Formula, Symmetry, Theory, Remark, Result
triclinic Al5GaN5As, P1, DFT (PBEsol), -, volume of the unit cell (12 atoms) 146.1 Å³
tetragonal CsBe4As3, P4/mmm, hybrid DFT (HSE06), -, volume of the unit cell 149.7 Å³; number of atoms in the cell 8
3C-SiC, -, rSCAN, -, volume of the unit cell (Z = 4) 82.65 Å³
hexagonal Sr2CoAuP2, P-6m2, hybrid DFT (HSE06), doubtful, volume of the unit cell (Z = 1) 135.1 Å³
orthorhombic BaCuF4, Cmc21, r2SCAN+rVV10, -, volume of the unit cell 337.2 Å³; number of formula units Z 4; volume per atom 14.05 Å³
tetragonal MgIn2Al, P4mm, DFT (r2SCAN), -, volume of the unit cell (4 atoms) 89.16 Å³
rhombohedral BaTiO3, R3m, rigid-ion Morse (force field), doubtful, volume of the unit cell (hexagonal axes) 192.4 Å³; number of atoms in the cell 15; volume per atom 12.82 Å³
tetragonal Cd2HgTe3, I-4m2, r2SCAN+rVV10, -, volume of the unit cell 417.9 Å³; number of atoms in the cell 12
monoclinic HfVMo2, P2/m, DFT (PBEsol), -, volume of the unit cell (Z = 1) 63.50 Å³
Ag2LiSbS4, I-42m, WC, -, volume of the unit cell 370.4 Å³; number of formula units Z 2; volume per atom 23.15 Å³
tetragonal RbCuTiN2, P-4m2, SevenNet-l3i5 (machine-learned potential), -, volume of the unit cell (5 atoms) 88.18 Å³
In2TaIF6, P-3, r2SCAN+rVV10, -, volume of the unit cell 223.8 Å³; number of formula units Z 1; volume per atom 22.38 Å³
monoclinic ZnRuO4, P2/c, DFT (r2SCAN), -, volume of the unit cell 127.4 Å³; number of formula units Z 2; volume per atom 10.62 Å³
tetragonal Ru4AlGe3, P4/mmm, DFT (r2SCAN), -, volume of the unit cell (8 atoms) 107.9 Å³
La2GeI2, P-3m1, r2SCAN+rVV10, -, volume of the unit cell 188.4 Å³; number of formula units Z 1; volume per atom 37.67 Å³
orthorhombic Ba2BiInS5, Cmc21, DFT (PBE), -, volume of the unit cell 1012 Å³; number of atoms in the cell 36; volume per atom 28.11 Å³
monoclinic Al2Ga2S5Se, C2, SevenNet-l3i5 (machine-learned potential), -, volume of the unit cell 374.3 Å³; number of formula units Z 2; volume per atom 18.72 Å³
cubic Li2CaZn, Fm-3m, DFT (PBEsol), -, volume of the unit cell 326.1 Å³; number of formula units Z 4
orthorhombic Mg3CoO4, Cmmm, MACE-MPA-0 (machine-learned potential), -, volume of the unit cell (16 atoms) 156.8 Å³
hexagonal KGe3TaO9, P-6c2, DFT (r2SCAN), -, volume of the unit cell (Z = 2) 432.3 Å³
trigonal Ba2I3Br, P-3m1, SevenNet-0 (machine-learned potential), -, volume of the unit cell 240.2 Å³; number of formula units Z 1; volume per atom 40.04 Å³
cubic ScMnIr4, F-43m, DFT (r2SCAN), not the ground state, volume of the unit cell (24 atoms) 393.3 Å³
hexagonal BaAu2, P6/mmm, DFT (PBE), -, volume of the unit cell (Z = 1) 87.30 Å³
tetragonal Sr2IrGaN, P4/mmm, DFT (r2SCAN), -, volume of the unit cell 111.7 Å³; number of atoms in the cell 5